Calculated properties

- TbRh2Si2 (I4/mmm): r2SCAN volume of the conventional unit cell 162.7 Å³, number of atoms in the cell 10, volume per atom 16.27 Å³
- Bi3Ga3Cd3SeS2 (Cm, #8): BEEF-vdW volume of the conventional unit cell 749.8 Å³, number of formula units Z 2
- ordered Ge0.5Si0.5O2 (Cc, #9): PBEsol volume of the conventional unit cell 375.3 Å³, number of atoms in the cell 24, volume per atom 15.64 Å³
- BiSrCs (P4/nmm, #129): r2SCAN volume of the conventional unit cell (Z = 2) 303.6 Å³
- RbGeO (I4/mmm, #139): r2SCAN volume of the conventional unit cell (12 atoms) 318.3 Å³
- Pb2(NO3)F3 (Cm): r²SCAN+rVV10 volume of the conventional unit cell (Z = 2) 253.6 Å³, volume per atom 14.09 Å³
- NbC (columbium carbide) (P6_3/mmc, #194): r2SCAN volume of the conventional unit cell (Z = 2) 44.88 Å³
- tetragonal double perovskite GaSr2SbO6: r2SCAN volume of the conventional unit cell (20 atoms) 243.9 Å³
- W3Nb (Pm-3n, #223): HISS volume of the conventional unit cell 131.9 Å³, number of atoms in the cell 8, volume per atom 16.49 Å³
- BN (boron nitride) (P-6m2, #187): r²SCAN+rVV10 volume of the conventional unit cell (Z = 2) 35.23 Å³
- Al2PBr (P-6m2, #187): rev-vdW-DF2 volume of the conventional unit cell 204.2 Å³, number of atoms in the cell 8
- W2ZrC3 (P-3m1): PET-MAD-S 1.6 (machine-learned potential) volume of the conventional unit cell (Z = 1) 66.81 Å³, volume per atom 11.13 Å³
- Zn2HgCdO4 (R3m, #160): PBEsol volume of the conventional unit cell (hexagonal axes) 335.3 Å³, number of atoms in the cell 24
- hcp rhenium (P6_3/mmc, #194): r2SCAN volume of the conventional unit cell (2 atoms) 29.36 Å³
- Ni7Ag2 (P-62m): HSE06 (remark: doubtful: the cell isn't fully relaxed) volume of the conventional unit cell 120.1 Å³, number of formula units Z 1
- TiTaGe2 (P4mm): PET-MAD-S 1.6 (machine-learned potential) volume of the conventional unit cell 66.41 Å³, number of atoms in the cell 4
- Au5SiSb (P4/mmm): r2SCAN volume of the conventional unit cell 131.6 Å³, number of atoms in the cell 7
- SnPd6La2Ge (C2/m, #12): r2SCAN volume of the conventional unit cell 418.7 Å³, number of formula units Z 2
- MnScO3 (P63cm): r²SCAN+U volume of the conventional unit cell (30 atoms) 330.0 Å³
- FeCoB2 (Pmn21): r2SCAN volume of the conventional unit cell 62.64 Å³, number of formula units Z 2, volume per atom 7.830 Å³
- Al2Cu3Pd4 (P-3m1, #164): PET-OMat-S (machine-learned potential) volume of the conventional unit cell 123.8 Å³, number of formula units Z 1
- Heusler MnRu2Ge: optB86b-vdW volume of the conventional unit cell (Z = 4) 212.2 Å³
- ordered Zr0.5Ti0.5O2 (Pnc2, #30): PBEsol volume of the conventional unit cell (12 atoms) 134.5 Å³, volume per atom 11.21 Å³
- Ba2Au2Bi (Immm): r²SCAN+rVV10 volume of the conventional unit cell (10 atoms) 309.0 Å³, volume per atom 30.90 Å³